crystal, symmetry, functional, VBM quasiparticle weight Z, quasiparticle renormalization factor Z at the CBM
strontium copper tungsten oxide (Sr2CuWO6), #87, GW (G₀W₀@r2SCAN), 0.67, 0.66